First-principles data

| crystal | symmetry | case | functional | remark | result | expt. |
|---|---|---|---|---|---|---|
| TaAgS$_{3}$ | #63 | Ag$_{Ta}$, at the defect's most favorable μ limit | r²SCAN with HSE06 band edges | further charges may be stable | formation energy in the 0 charge state with the Fermi level at the valence band maximum 3.18 eV; formation energy in the -1 charge state with the Fermi level at the valence band maximum 3.20 eV; formation energy in the -2 charge state with the Fermi level at the valence band maximum 3.29 eV; formation energy in the -3 charge state with the Fermi level at the valence band maximum 4.53 eV | - |
| NpAgH$_{2}$Cl$_{8}$ | #2 | - | r²SCAN+rVV10 shifted to the HSE06 gap | - | calculated E$_{onset}$ − E$_{g}$ 0.00 eV; optical absorption edge at 10 μm⁻¹ (direct transitions only) 1.54 eV; α at 589 nm (direct transitions only) 2.2 per μm; ideal solar conversion efficiency of a 0.5 micron thick PV cell without phonon-assisted absorption 29.8 % | - |
| Ga$_{3}$Ni$_{2}$Fe | #123 | - | r2SCAN meta-GGA | - | ΔE$_{f}$ -0.24 eV atom⁻¹ | - |
| BeHgS$_{2}$ | #8 | - | r²SCAN shifted to the HSE06 gap | - | RI (589 nm, ⊥ bc plane) 2.67; n$_{b}$(589 nm) 2.81; c-axis refractive index at 589 nm 2.87 | - |
| MoNd$_{3}$O$_{7}$ (101) surface | #19 | - | the study of adsorption in HSE06 (starting from r²SCAN's structures) | - | CO adsorption energy (HSE06) -1.20 eV | - |
| WC-type ruthenium monoboride | - | - | PBEsol+DMFT | - | long-time d-shell moment in the paramagnet (maximum over sites) 0.066 Bohr magnetons; instantaneous d-shell moment (maximum over sites) 1.507 Bohr magnetons; m*/m$_{band}$ 1.131 | - |
| SnAg$_{6}$Mg | #123 | - | r2SCAN meta-GGA | - | EFG V$_{zz}$ (Mg) -0.59 ×10²¹ V/m²; EFG asymmetry parameter η at the Mg site 0.00; modulus of the magnesium nuclear quadrupole coupling e²Qq/h 2.82 MHz; highest nuclear quadrupole resonance frequency of magnesium 0.845 MHz; EFG V$_{zz}$ (Sn) -1.19 ×10²¹ V/m²; EFG asymmetry parameter η at the Sn site 0.00 | - |
| UPb$_{2}$TeO$_{8}$ | #14 | - | HSE06 hybrid DFT | - | calculated band gap 3.43 eV | - |
| AgZn2GaSe4 | I-42m | Ga vacancy | HSE06 hybrid DFT | further charges may be stable | (−2/−3) thermodynamic transition level above the valence band edge 1.55 eV; (−2/−3) thermodynamic transition level below the conduction band edge 0.29 eV | - |
| Na3CeSn2Se6 | C2/m | - | HSE06 hybrid DFT | - | magnitude of the largest Ce magnetic moment within atomic spheres 0.99 Bohr magnetons | - |
| Zn3PdAg | C2/c | - | PET-OMat-S (machine-learned potential) | - | ΔE$_{f}$ -0.25 eV atom⁻¹ | - |
| Ru$_{5}$Co$_{2}$ | #63 | - | r2SCAN meta-GGA | - | ΔE$_{f}$ 0.03 eV atom⁻¹ | - |
| ordered Hf$_{0.75}$Zr$_{0.25}$ | #25 | - | r2SCAN meta-GGA | metallic, and in good metals electrons carry most of the heat | electronic thermal conductivity LσT at 300 K (Wiedemann–Franz) 22 W/m-K; B/G 1.87; P-wave velocity V$_{P}$ 3.98 km s⁻¹; sound velocity v$_{T}$ (shear mode) 2.23 km s⁻¹; Debye-averaged speed of sound 2.48 km s⁻¹; Debye temperature θ$_{D}$ 261 K; κ$_{ph}$,min 0.59 W/m-K | - |
| Heusler TiFe$_{2}$Ge | - | - | r2SCAN meta-GGA | - | ΔE$_{f}$ -0.29 eV atom⁻¹ | - |
| LaPt2B | P6222 | - | r²SCAN+SOC | The undoped crystal's own electrons and holes change the coefficient by 10 μV/K or more up to 10²¹ per cm³ at 300 K, up to 10²¹ at 600 K and up to 10²¹ at 900 K, and the second set's often at heavier doping and lower temperature too. Those values, of which some even have their sign reversed, hang on the overlap, and on giving electrons and holes the same relaxation time. r2SCAN can close a real gap. HSE06 gives these bands no gap | S$_{a}$ (undoped, 300 K) -8 uV/K; S$_{a}$ (undoped, 600 K) -17 uV/K; S$_{a}$ (undoped, 900 K) -23 uV/K; intrinsic Seebeck coefficient along the c axis at 300 K 10 uV/K; intrinsic Seebeck coefficient along the c axis at 600 K 17 uV/K; intrinsic Seebeck coefficient along the c axis at 900 K 20 uV/K | - |
| SrBiAlTiO6 | R3 | (01-12) surface | r2SCAN meta-GGA | - | surface energy σ 0.98 J/m² | - |
| AlFe$_{2}$Zr$_{2}$ | #71 | - | r2SCAN meta-GGA | - | ΔE$_{f}$ -0.13 eV atom⁻¹ | - |
| Hg$_{2}$RbCs$_{2}$F$_{7}$ | #139 | - | r2SCAN meta-GGA | - | energy above the hull (EAH) 7 meV atom⁻¹; E$_{coh}$ per atom 3.08 eV atom⁻¹; density 5.94 g/cm3; formation enthalpy with spin-orbit coupling -2.301 eV atom⁻¹ | - |
| K2Zr(BO3)2 | R-3m | interstitial O | r²SCAN with HSE06 band edges | - | (+1/0) thermodynamic transition level above the valence band edge 0.21 eV; (+1/0) thermodynamic transition level below the conduction band edge 5.08 eV; (0/−2) thermodynamic transition level above the valence band edge 2.33 eV; (0/−2) thermodynamic transition level below the conduction band edge 2.96 eV | - |
| 10H-silicon carbide | #156 | (10$\bar{1}$0) plane strained biaxially by +0.5% | DFT (PBEsol) | - | static dielectric constant ε$_{0}$ 10.7 | unstrained SiC (hexagonal, P63mc): static permittivity 10 (300 K) |
| ZrPuF$_{6}$ | #225 | - | r2SCAN meta-GGA | - | magnitude of m$_{s}$(Pu) with SOC 4.79 Bohr magnetons; magnitude of m$_{s}$(Zr) with SOC 0.17 Bohr magnetons; net μ$_{spin}$ (SOC) 5.86 μB per formula unit | - |
| AlGaZnS$_{4}$ | #82 | - | r²SCAN shifted to the HSE06 gap | - | n$_{∞}$ 2.26; high-frequency dielectric constant ε$_{∞}$ 5.11; optical constant n at 589 nm 2.34; static electronic birefringence 0.000; birefringence at 589 nm 0.002; Abbe number (ν$_{d}$) 21 | - |
| CaRbIBr$_{2}$ | #99 | - | r²SCAN+rVV10 | - | magnetic moment 0.00 μB/atom | - |
| non-crystalline Si$_{0.89}$Al$_{0.11}$O$_{0.2}$N$_{1.16}$ | - | - | r²SCAN+rVV10 | a learned potential made the glass | density 3.00 g/cm3 | - |
| Fm$\bar{3}$m gold(111)/Pnma gadolinium aluminate (110) stack, fit 2 | - | - | r²SCAN+rVV10 with HSE06 band edges | this method failed a lab check: a barrier's change between two metals on one substrate; 4f levels left out | barrier height Φ$_{Bn}$ 3.59 eV; barrier height Φ$_{Bp}$ 3.24 eV | - |
| NaGeOsO$_{5}$ | #15 | - | r2SCAN meta-GGA | - | conduction-band effective mass 1.70 mₑ | - |
| CrNb2S6 | C2/m | - | r²SCAN+rVV10 | - | C$_{11}$ 44.6 GPa; C$_{12}$ 19.2 GPa; C$_{13}$ 40.7 GPa; C$_{22}$ 157 GPa; C$_{23}$ 21.0 GPa; C$_{33}$ 65.7 GPa | - |
| MgMoSe4 | C2/c | +1.5% biaxial strain in the (010) plane | rVV10 | - | softest optical mode frequency at q = 0 (negative if unstable) -38.56 1/cm | - |
| Cs2RbPaSe4 | P2/m | at 300 K | r²SCAN+rVV10 | - | intragranular κ$_{lat}$ along the a axis (grain size 100 nm) 0.47 W/m-K; lattice thermal conductivity along the b axis within a single 100 nm grain 0.83 W/m-K; lattice thermal conductivity κ$_{L}$ of an individual 100 nm crystallite along the c axis 0.53 W/m-K | - |
| NaB$_{12}$CP | #46 | - | r2SCAN meta-GGA | - | energy above the hull (EAH) 0.0 meV atom⁻¹; E$_{coh}$ per atom 6.04 eV atom⁻¹; density 2.69 g/cm3 | - |
| zinc selenate | #82 | - | HSE06 hybrid DFT | - | calculated lowest direct bandgap 5.79 eV; calculated E$_{g}$^SOC 5.31 eV | - |
| a-Ta$_{77}$Si$_{23}$ (at.%) | - | - | r2SCAN meta-GGA | a learned potential made the glass; this method failed its lab check | thermal conductivity at 300 K 4.47 W/m-K; electronic contribution to the thermal conductivity at 300 K 4.01 W/m-K; κ$_{ph}$ at 300 K 0.46 W/m-K | - |